First-principles data

Co-Pt compound CoPt3 (Pm-3m, no. 221), (111) facet / RPBE / RPBE-calculated hydrogen adsorption energy ΔE_H* -0.28 eV / RPBE-calculated sulfur adsorption energy ΔE_S* -1.26 eV / RPBE adsorption energy difference E_ads(H) − E_ads(S) 0.98 eV
Zr-Cu-In compound ZrCu4In (F-43m, no. 216), (111) facet / RPBE / RPBE-calculated hydrogen adsorption energy ΔE_H* -0.43 eV / RPBE E_ad(CH3) 1.02 eV / ΔE(*H) − ΔE(*CH3) (GGA-RPBE) -1.46 eV
actinium platinum silicide AcPt2Si2 (P4/nmm, no. 129), (112) facet / RPBE / RPBE-calculated hydrogen adsorption energy ΔE_H* -0.39 eV
NdRu2P2 (I4/mmm), (001) surface / RPBE / RPBE-calculated hydrogen adsorption energy ΔE_H* -0.43 eV / RPBE E_ad(CH3) 0.33 eV / ΔE(*H) − ΔE(*CH3) (GGA-RPBE) -0.77 eV
Pt-Cu compound PtCu8 (I4/mmm, no. 139), (301) facet / RPBE / RPBE-calculated hydrogen adsorption energy ΔE_H* -0.25 eV / RPBE E_ad(CH3) 0.88 eV / ΔE(*H) − ΔE(*CH3) (GGA-RPBE) -1.12 eV
(001)-oriented Ge2InLa2Pt2Sn surface (Immm, no. 71) / RPBE / RPBE-calculated hydrogen adsorption energy ΔE_H* -0.10 eV / RPBE E_ad(CH3) 0.93 eV / ΔE(*H) − ΔE(*CH3) (GGA-RPBE) -1.02 eV
manganese iron cobalt germanide MnFeCo4Ge2 (P4/mmm, no. 123), (100) facet / RPBE / RPBE-calculated hydrogen adsorption energy ΔE_H* -0.68 eV / RPBE-calculated nitrogen adsorption energy ΔE_N* -0.67 eV / RPBE adsorption energy difference E_ads(H) − E_ads(N) -0.02 eV
TlMo6S8 (R-3), (10-11) surface / RPBE / RPBE-calculated hydrogen adsorption energy ΔE_H* 0.19 eV